Computed values

monoclinic PbPu2O6 (C2/m) by r2SCAN => total magnetic moment per formula unit 0.00 μB
tetragonal ScCo4Al8 (I4/mmm) by r2SCAN => magnetic moment per formula unit 0.00 μB
rhombohedral Ni3(O2)4 (R-3) by r2SCAN => net magnetic moment 1.16 μB/formula unit
BaCdH4 (P21/c) by r2SCAN => magnetic moment 0.00 μB/formula unit
hexagonal Gd2Re3Os (P6_3/mmc) by r2SCAN => total spin moment 13.56 μB per formula unit
tetragonal CsBaSb (P4/nmm) by r²SCAN+rVV10 => net magnetic moment per formula unit 0.00 μB
tetragonal CdV2O4 (I4_1/a) by HSE06 => total magnetic moment per formula unit 0.00 μB
tetragonal Cd5OS4 (I-4m2) by HSE06 => total magnetic moment 0.00 μB/formula unit
orthorhombic CdV2O6 (Pnma) by r2SCAN => net magnetic moment 0.00 μB per formula unit
rhombohedral Zn2SnSb2Te (R3m) by r²SCAN+rVV10 => magnetic moment 0.00 μB per formula unit
monoclinic GeCu2O4 (C2/c) by B1WC => magnetic moment 0.00 μB per formula unit
hexagonal TiFeSi (P-62m) by r²SCAN+rVV10 => total spin moment per formula unit 0.00 μB
orthorhombic Pr2ScNbO7 (Imma) by HSE06 (remark: 4f moments left out) => net magnetic moment 0.00 μB per formula unit
monoclinic Li2CaGeO4 (Pc) by r2SCAN => net magnetic moment 0.00 μB/formula unit
LuFe4Al8 (I4/mmm) by PBE => total magnetic moment 5.21 μB per formula unit
H8Fe3P2O12 (P21/c) by TPSSh (remark: other calculations of this phase find no net moment) => magnetic moment per formula unit 12.0 μB
inverse Heusler Mn2CoSi by r2SCAN => net magnetic moment per formula unit 3.0 μB
monoclinic Co2IrPd (P2_1/m) by HSE06 (remark: another spin order may be lower) => net moment per formula unit 5.05 μB
tetragonal Mo2FeB2 (P4/mbm) by mBEEF (remark: other calculations of this phase find no net moment) => net magnetic moment 2.21 μB per formula unit
orthorhombic K5O (Pmmn) by r2SCAN => net magnetic moment 0.00 μB/formula unit
cubic ZrPd6In (Fm-3m) by r2SCAN => total spin moment 0.00 μB per formula unit
monoclinic Ba2Bi2CuZnF14 (C2/c) by r²SCAN+U => total spin moment 1.0 μB/formula unit
MoCoSi (F-43m) by LDA => magnetic moment per formula unit 0.00 μB
orthorhombic LiCaAs (Pnma) by HSE06 => magnetic moment 0.00 μB per formula unit
monoclinic Ga2Ti2O7 (C2/m) by r2SCAN => total magnetic moment 0.00 μB/formula unit
monoclinic AgAuBr3Cl (Cc) by r²SCAN+rVV10 => total spin moment 0.00 μB per formula unit
CoCr2Se4 (Fd-3m) by r2SCAN => net moment per formula unit 3.00 μB
monoclinic Sr3GaGe3 (C2/m) by r2SCAN => total spin moment 0.00 μB per formula unit
orthorhombic Ag2InSbO6 (Imma) by r²SCAN+rVV10 => net moment 0.00 μB per formula unit
orthorhombic Mn4PbSb3 (Cmcm) by r2SCAN => magnetic moment 14.75 μB per formula unit
orthorhombic Mn3FeGe2 (Ibam) by r2SCAN => total magnetic moment 0.00 μB per formula unit
cubic WCu3 (Pm-3m) by SCAN (remark: another spin order may be lower) => total magnetic moment 1.52 μB/formula unit